Calculated properties

Calculations on WRe3Be8 in P3m1, no. 156 with DFT (r2SCAN) yield a lightness (L*) of 80, a CIELAB a* of -2, a CIE 1976 b* coordinate of 5 and a chroma C* of 6.
With DFT (r2SCAN), we obtain for Ca2Ag3Zn5 in P-4m2 a lightness (L*) of 92, a CIELAB a* of 0.00, a CIE 1976 b* coordinate of 6 and a chroma C* of 6.
Calculations on Sc2CuZn3 in Pmm2 with DFT (r2SCAN) yield a lightness (L*) of 77, a CIELAB a* of 8, a CIE 1976 b* coordinate of 9 and a chroma C* of 12.
Calculations on TiSnS2 in P3m1, no. 156 with r²SCAN+rVV10 yield a lightness (L*) of 76, a CIELAB a* of 0.00, a CIE 1976 b* coordinate of 9 and a chroma C* of 9.
Calculations on Sr2MgReO6 in C2/m, no. 12 with DFT (r2SCAN) yield a lightness (L*) of 44, a CIELAB a* of 0.00, a CIE 1976 b* coordinate of -9 and a chroma C* of 9.
With DFT (r2SCAN), we obtain for Y2Ni2In in Cmmm, no. 65 a lightness (L*) of 77, a CIELAB a* of 2, a CIE 1976 b* coordinate of 4 and a chroma C* of 4.
With DFT (r2SCAN), we obtain for TiV2C in Cmcm a lightness (L*) of 77, a CIELAB a* of 1, a CIE 1976 b* coordinate of -1 and a chroma C* of 1.
With DFT (r2SCAN), we obtain for TaMoGa in I4mm, no. 107 a lightness (L*) of 77, a CIELAB a* of 1, a CIE 1976 b* coordinate of 0.00 and a chroma C* of 1.